{"formula": "monoclinic YSmRb₂Se₄", "sg": "P2/m", "xc": "r2SCAN+rVV10", "dNN(Y–Se) [angstrom]": 2.89, "dNN(Sm–Se) [angstrom]": 2.93, "dNN(Rb–Se) [angstrom]": 3.39}
{"formula": "orthorhombic Cu₆La₂Sr₂Ba₂O₁₃", "sg": "Fmm2", "xc": "r2SCAN+U", "dNN(Cu–O) [angstrom]": 1.80, "dNN(La–O) [angstrom]": 2.45, "dNN(Sr–O) [angstrom]": 2.59, "dNN(Ba–O) [angstrom]": 2.75}
{"formula": "cubic Ir₃Mn", "sg": "Pm3̄m", "xc": "r2SCAN", "dNN(Mn–Ir) [angstrom]": 2.70}
{"formula": "orthorhombic GaAgPd₄", "sg": "Cmmm", "xc": "r2SCAN", "dNN(Pd–Ga) [angstrom]": 2.67, "dNN(Pd–Ag) [angstrom]": 2.68}
{"formula": "monoclinic Al₄Au₂Zr₃", "sg": "C2/m", "xc": "r2SCAN", "dNN(Au–Al) [angstrom]": 2.52, "dNN(Zr–Al) [angstrom]": 2.93}
{"formula": "LaMgAuSn", "sg": "F-43m", "xc": "r2SCAN", "dNN(La–Au) [angstrom]": 3.19, "dNN(La–Sn) [angstrom]": 3.19, "dNN(Mg–Au) [angstrom]": 3.19}
{"formula": "orthorhombic In₉Pd₂Ba₃", "sg": "Immm", "xc": "r2SCAN", "dNN(Pd–In) [angstrom]": 2.76, "shortest In–In bond length [angstrom]": 2.98, "dNN(Ba–In) [angstrom]": 3.57}
{"formula": "monoclinic CaAgSe₂O₆", "sg": "C2/c", "xc": "r2SCAN", "dNN(Se–O) [angstrom]": 1.68, "dNN(Ag–O) [angstrom]": 2.14, "dNN(Ca–O) [angstrom]": 2.32}
{"formula": "monoclinic Nd₂PrCe₃N₆", "sg": "C2/m", "xc": "r2SCAN", "dNN(Ce–N) [angstrom]": 2.50, "dNN(Nd–N) [angstrom]": 2.60, "dNN(Pr–N) [angstrom]": 2.61}
{"formula": "2H-niobium(IV) selenide", "xc": "r2SCAN+rVV10", "dNN(Nb–Se) [angstrom]": 2.61}
{"formula": "tetragonal Rh₆MoNb", "sg": "P4/mmm", "xc": "r2SCAN", "shortest Rh–Rh bond length [angstrom]": 2.68, "dNN(Mo–Rh) [angstrom]": 2.70, "dNN(Nb–Rh) [angstrom]": 2.72}
{"formula": "ThPt2Si2", "sg": "P4/nmm", "xc": "r2SCAN", "dNN(Pt–Si) [angstrom]": 2.44, "dNN(Th–Si) [angstrom]": 3.24}
{"formula": "NaScSiO4", "sg": "Pnma", "xc": "r2SCAN", "dNN(Si–O) [angstrom]": 1.61, "dNN(Sc–O) [angstrom]": 2.05, "dNN(Na–O) [angstrom]": 2.30}
{"formula": "tetragonal GaFe₆Ge", "sg": "P4/mmm", "xc": "r2SCAN", "shortest Fe–Fe bond length [angstrom]": 2.58, "dNN(Fe–Ga) [angstrom]": 2.58, "dNN(Fe–Ge) [angstrom]": 2.58}
{"formula": "quadruple perovskite TmCu3Fe4O12", "sg": "Im-3", "xc": "r2SCAN+U", "dNN(Cu–O) [angstrom]": 1.87, "dNN(Fe–O) [angstrom]": 1.99, "dNN(Tm–O) [angstrom]": 2.56}
{"formula": "monoclinic V₂ScCsO₇", "sg": "C2", "xc": "r2SCAN", "dNN(V–O) [angstrom]": 1.67, "dNN(Sc–O) [angstrom]": 2.08, "dNN(Cs–O) [angstrom]": 3.13}
{"formula": "monoclinic AsP₅", "sg": "Cm", "xc": "r2SCAN+rVV10", "shortest P–P bond length [angstrom]": 2.23, "dNN(As–P) [angstrom]": 2.33}
{"formula": "K2ReBr4F2", "sg": "C2/m", "xc": "r2SCAN+rVV10", "dNN(Re–F) [angstrom]": 1.96, "dNN(Re–Br) [angstrom]": 2.52, "dNN(K–F) [angstrom]": 2.68}
{"formula": "BaIn2Ga2", "sg": "I4/mmm", "xc": "r2SCAN", "dNN(In–Ga) [angstrom]": 2.80, "dNN(Ba–In) [angstrom]": 3.73}
{"formula": "CaCuAuGa2", "sg": "I-4m2", "xc": "r2SCAN", "shortest Ga–Ga bond length [angstrom]": 2.51, "dNN(Au–Ga) [angstrom]": 2.52, "dNN(Cu–Ga) [angstrom]": 2.52, "dNN(Ca–Ga) [angstrom]": 3.28}
{"formula": "tetragonal Ta₂AcCsO₇", "sg": "P4/mmm", "xc": "r2SCAN", "dNN(Ta–O) [angstrom]": 1.78, "dNN(Ac–O) [angstrom]": 2.75, "dNN(Cs–O) [angstrom]": 3.22}
{"formula": "rhombohedral MoNa₂Cl₆", "sg": "R3̄", "xc": "r2SCAN+U+rVV10", "dNN(Mo–Cl) [angstrom]": 2.41, "dNN(Na–Cl) [angstrom]": 2.76}
{"formula": "CuAlBr3Cl", "sg": "P1", "xc": "r2SCAN+rVV10", "dNN(Al–Cl) [angstrom]": 2.16, "dNN(Al–Br) [angstrom]": 2.32, "dNN(Cu–Cl) [angstrom]": 2.32}
{"formula": "monoclinic SnGa₄Zn₂", "sg": "C2/m", "xc": "r2SCAN", "shortest Zn–Zn bond length [angstrom]": 2.46, "shortest Ga–Ga bond length [angstrom]": 2.60, "dNN(Ga–Sn) [angstrom]": 3.09}
{"formula": "cubic InZrAg₂", "sg": "Fm3̄m", "xc": "r2SCAN", "dNN(Ag–In) [angstrom]": 2.93, "dNN(Ag–Zr) [angstrom]": 2.93}
{"formula": "monoclinic bismuthyl fluoride (BiOF)", "sg": "P2₁/c", "xc": "r2SCAN", "dNN(Bi–O) [angstrom]": 2.18, "dNN(Bi–F) [angstrom]": 2.46}
{"formula": "monoclinic AlSO₄F", "sg": "C2/c", "xc": "r2SCAN", "dNN(S–O) [angstrom]": 1.47, "dNN(Al–F) [angstrom]": 1.80}
{"formula": "orthorhombic MnSeAt", "sg": "Pmmn", "xc": "r2SCAN+rVV10", "dNN(Mn–Se) [angstrom]": 2.56, "dNN(Mn–At) [angstrom]": 2.85}
{"formula": "orthorhombic SnAu₄Cu", "sg": "Pmmm", "xc": "r2SCAN", "dNN(Cu–Au) [angstrom]": 2.68, "shortest Au–Au bond length [angstrom]": 2.85, "dNN(Au–Sn) [angstrom]": 3.04}
{"formula": "tetragonal AuCa₂SrBa", "sg": "P4/mmm", "xc": "r2SCAN", "dNN(Ca–Au) [angstrom]": 2.97, "dNN(Sr–Au) [angstrom]": 3.09, "dNN(Ba–Sr) [angstrom]": 4.20}
{"formula": "tetragonal C₇H₅FN₃S₄", "sg": "P4̄2₁m", "xc": "r2SCAN+rVV10", "dNN(C–H) [angstrom]": 1.09, "dNN(C–N) [angstrom]": 1.31, "dNN(C–F) [angstrom]": 1.34, "shortest C–C bond length [angstrom]": 1.38, "dNN(N–S) [angstrom]": 1.65, "dNN(C–S) [angstrom]": 1.73}
{"formula": "tetragonal Al₃Ga₄InLa₂", "sg": "P4̄m2", "xc": "r2SCAN", "dNN(Ga–Al) [angstrom]": 2.49, "dNN(In–Ga) [angstrom]": 2.71, "dNN(La–Ga) [angstrom]": 3.36}